Computed values

formula & space group & theory & result \\
\hline
C$_{22}$H$_{16}$CoN$_{14}$S$_{2}$ & #2 & r2SCAN+rVV10 & cell volume V 569.2 Å³; number of atoms in the cell 55 \\
I-copper tungsten sulfide & #121 & r2SCAN & cell volume (Z = 2) 311.6 Å³ \\